According to r2SCAN meta-GGA, PbFCl-type ZrOS has a total magnetic moment of 0.00 μB per formula unit.
According to r2SCAN meta-GGA, Os2TaAl [P-3m1] has a total magnetic moment of 0.00 μB per formula unit.
At the optB86b-vdW level, Mo2IrCo2Pt3 [Pmm2] (remark: another spin order may be lower) shows a total magnetic moment of 3.61 μB per formula unit.
At the r2SCAN meta-GGA level, alpha-V$_{2}$Sr$_{2}$O$_{7}$ [P$\bar{1}$] shows a total magnetic moment of 0.00 μB per formula unit.
According to r2SCAN meta-GGA, hexagonal Ta$_{2}$MgB$_{6}$ [P6/mmm] has a total magnetic moment of 0.00 μB per formula unit.
According to r²SCAN+rVV10, monoclinic As$_{2}$TeS$_{2}$ [C2] has a total magnetic moment of 0.00 μB per formula unit.
According to revPBE, rhombohedral AlFe$_{2}$BiO$_{6}$ [R3] has a total magnetic moment of 0.00 μB per formula unit.
According to r²SCAN+U, KGaUCl6 [P-31c] has a total magnetic moment of 2.00 μB per formula unit.
At the r2SCAN meta-GGA level, LiAl(SeO4)2 [P-4] shows a total magnetic moment of 0.00 μB per formula unit.
At the r²SCAN+U level, orthorhombic MnLa$_{3}$O$_{6}$ [Cmc2$_{1}$] shows a total magnetic moment of 4.0 μB per formula unit.
According to r2SCAN meta-GGA, orthorhombic AlPtZr [Pnma] has a total magnetic moment of 0.00 μB per formula unit.
At the r²SCAN+U level, cubic WCaBa$_{2}$O$_{6}$ [Fm$\bar{3}$m] shows a total magnetic moment of 0.00 μB per formula unit.
At the r2SCAN meta-GGA level, triclinic Sc$_{9}$Tl$_{7}$O$_{24}$ [P$\bar{1}$] shows a total magnetic moment of 0.00 μB per formula unit.
At the DFT-LDA level, tetragonal MnRuLaSi$_{2}$ [I$\bar{4}$m2] shows a total magnetic moment of 1.83 μB per formula unit.
According to DFT (PBE), CoCu [P-6m2] has a total magnetic moment of 1.58 μB per formula unit.
At the r2SCAN meta-GGA level, tetragonal Al$_{3}$ZnPd$_{3}$Co$_{2}$ [I4mm] (remark: the magnetic order is undecided) shows a total magnetic moment of 3.43 μB per formula unit.